Simulation summary

* Cu2MgO4 [I41/a], Cu vacancy: r²SCAN with HSE06 band edges (remark: further charges may be stable) (3+/2+) charge transition level above the VBM 0.27 eV, (3+/2+) charge transition level below the CBM 1.85 eV, (2+/+) charge transition level above the VBM 1.27 eV, (2+/+) charge transition level below the CBM 0.85 eV, (+/-) charge transition level above the VBM 1.85 eV, (+/-) charge transition level below the CBM 0.26 eV
* wurtzite BeO [P6_3mc, no. 186], B_{Be}–F_{O} center: HSE06 (remark: B_Be–F_O can rearrange into a lower defect) (-/2-) charge transition level above the VBM 7.71 eV, (-/2-) charge transition level below the CBM 1.87 eV
* Zn2GaO2N [Cmc2_1, no. 36], F_{O} center: r²SCAN with HSE06 band edges (+/0) charge transition level above the VBM 2.61 eV, (+/0) charge transition level below the CBM 0.03 eV
* melt-quenched amorphous La2Si2O7, Fe_{Si} center, site-to-site average: HSE06 (remark: this method failed its lab check; a learned potential made the glass) (2-/3-) charge transition level above the VBM 5.27 eV, (2-/3-) charge transition level below the CBM 0.56 eV
* Y3InO6 [R-3, no. 148], V_{In} center, on the 3b lattice site at 0, 0, 0.5: r²SCAN with HSE06 band edges (2-/3-) charge transition level above the VBM 1.95 eV, (2-/3-) charge transition level below the CBM 3.25 eV
* KAsF6 [R-3m, no. 166], Ba_{K} center: HSE06 (+/-) charge transition level above the VBM 6.30 eV, (+/-) charge transition level below the CBM 1.66 eV
* amorphous GeO2, H on O's site, mean over sites: r²SCAN (remark: the same calculation in HSE06 failed its lab check; a learned potential made the glass) (+/0) charge transition level above the VBM 2.82 eV, (0/-) charge transition level above the VBM 2.97 eV, (+/-) charge transition level above the VBM 2.90 eV
* Cu2MgSnS4 [I-42m], N on S's site: r²SCAN with HSE06 band edges (0/-) charge transition level above the VBM 0.21 eV, (0/-) charge transition level below the CBM 1.27 eV
* NaPrO2 [I4_1/amd, no. 141], O_{i} center: r²SCAN with HSE06 band edges (remark: 4f levels left out) (0/2-) charge transition level above the VBM 2.64 eV, (0/2-) charge transition level below the CBM 2.10 eV
* Y3ONS2 [C2/m, no. 12], V_{N} center: r²SCAN with HSE06 band edges (remark: further charges may be stable) (3+/2+) charge transition level above the VBM 1.17 eV, (3+/2+) charge transition level below the CBM 2.07 eV, (2+/+) charge transition level above the VBM 2.02 eV, (2+/+) charge transition level below the CBM 1.21 eV
* Cu2MgSiTe3S [Cm, no. 8], Co_{Mg} center: HSE06 (0/-) charge transition level above the VBM 1.09 eV, (0/-) charge transition level below the CBM 0.63 eV
* RbSbBrF3 [P-1, no. 2], Sn_{Sb} center: HSE06 (remark: further charges may be stable) (+/-) charge transition level above the VBM 1.72 eV, (+/-) charge transition level below the CBM 3.06 eV
* BaGa2Si2O8 [C2/c, no. 15], Cr_{Ga} center, Wyck. 8f, x/a = 0.13, y/b = 0.43, z/c = 0.89: r²SCAN with HSE06 band edges (2+/+) charge transition level above the VBM 1.08 eV, (2+/+) charge transition level below the CBM 4.92 eV, (+/0) charge transition level above the VBM 3.32 eV, (+/0) charge transition level below the CBM 2.68 eV
* BaS3 [P-42_1m, no. 113], F_{S} center, Wyck. 4e, frac. coords [0.18, 0.68, 0.48]: DD-RSH-CAM (+/0) charge transition level above the VBM 0.55 eV, (+/0) charge transition level below the CBM 2.37 eV, (0/-) charge transition level above the VBM 1.06 eV, (0/-) charge transition level below the CBM 1.87 eV
* 4H-SiC, K_{Si} center, Wyckoff site 2a, x = 0, y = 0, z = 0: DD-RSH-CAM (2-/3-) charge transition level above the VBM 2.67 eV, (2-/3-) charge transition level below the CBM 0.69 eV
* Sr2Zn2O2SeS [P3m1, no. 156], N_{O} center, 1c site (2/3, 1/3, 0.43): r²SCAN with HSE06 band edges (+/0) charge transition level above the VBM 0.27 eV, (+/0) charge transition level below the CBM 2.83 eV, (0/-) charge transition level above the VBM 1.69 eV, (0/-) charge transition level below the CBM 1.41 eV